DFT results

Crystal & Space group & Method & Remark & Result \\
\hline
InSbO$_4$ & P2/c & HSE06 & - & net magnetic moment 0.00 μB/formula unit \\
PdRhV & Cmcm & r2SCAN & - & net magnetic moment 0.00 μB per formula unit \\
WMo2Co & R-3m & AM05 & another spin order may be lower & net magnetic moment 0.95 μB per formula unit \\
VSSe & P3m1 & r2SCAN & doubtful & net magnetic moment per formula unit 0.91 μB \\
Hg11Cd9Te4S16 & P-4 & r²SCAN+rVV10 & - & net moment per formula unit 0.00 μB \\
C32H26CoF6N2O6 & P-1 & r²SCAN+rVV10 & - & net magnetic moment 3.00 μB/formula unit \\
Ba$_4$O$_8$IH & Amm2 & r²SCAN+rVV10 & - & net moment 0.00 μB/formula unit \\
PSI & P2$_1$/c & HSE06+D3 & - & total magnetic moment 0.00 μB per formula unit \\
RuGdO$_4$ & P-1 & r2SCAN & - & magnetic moment 3.50 μB/formula unit \\
Si$_{13}$CO$_{28}$ & I-4 & PBE0 & - & total spin moment 0.00 μB/formula unit \\
Ni$_2$Ba$_3$O$_5$ & Immm & r2SCAN & other calculations of this phase find no net moment & net moment 1.00 μB per formula unit \\
MoLaO$_4$ & P2$_1$/c & r2SCAN & - & magnetic moment per formula unit 0.00 μB \\
GaNiFe$_2$ & Imma & PBE & - & total magnetic moment 4.8 μB/formula unit \\
hexagonal GaPtMn & - & PBEsol & - & total magnetic moment 3.64 μB/formula unit \\
Mn$_6$HgTe$_7$ & I-4m2 & PBEsol & another spin order may be lower & total magnetic moment 29.14 μB/formula unit \\
TiTaFeCo & F-43m & r²SCAN+rVV10 & another spin order may be lower & total spin moment 1.85 μB per formula unit \\
ZrLu$_2$S$_4$ & P2/m & r2SCAN & - & magnetic moment 0.00 μB per formula unit \\
AuCu$_2$CsS$_2$ & C2/m & r²SCAN+rVV10 & - & magnetic moment 0.00 μB/formula unit \\
BaBiO3 & Pm-3m & HSE06 & - & net moment 0.00 μB/formula unit \\
Al$_2$Rh$_3$Ti & Cmme & r²SCAN-L & - & net magnetic moment per formula unit 0.00 μB \\
Al$_3$Ir & P6$_3$/mmc & r2SCAN & - & magnetic moment 0.00 μB/formula unit \\
InNi$_2$Nd$_2$ & I4$_1$/amd & r2SCAN & 4f moments left out & total magnetic moment 0.00 μB per formula unit \\
CrKPO$_4$ & Fdd2 & r²SCAN+U+rVV10 & - & total spin moment 0.00 μB per formula unit \\
Li2O2 & Pnnm & r2SCAN & - & net magnetic moment 0.00 μB per formula unit \\
CrMnGaN & P-3m1 & r2SCAN & - & total spin moment 0.00 μB/formula unit \\
PbBa$_2$Se$_4$ & P2$_1$/m & r2SCAN & - & total magnetic moment per formula unit 0.00 μB \\
NiPdCo & P3m1 & LDA & another spin order may be lower & total magnetic moment per formula unit 2.67 μB \\
PdIrFe$_4$Si$_2$ & P-4m2 & r2SCAN & another spin order may be lower & magnetic moment 10.76 μB/formula unit \\
TiCr$_4$Te$_8$ & P-3m1 & r²SCAN+rVV10 & - & net moment 11.53 μB/formula unit \\
Y2C electride & R-3m & r²SCAN+rVV10 & - & net moment 0.28 μB/formula unit \\
BiEu$_3$N & Pm-3m & r²SCAN+rVV10 & - & total magnetic moment 20.99 μB per formula unit \\
Pt$_6$RuMn & C2/m & r2SCAN & - & net magnetic moment per formula unit 0.00 μB \\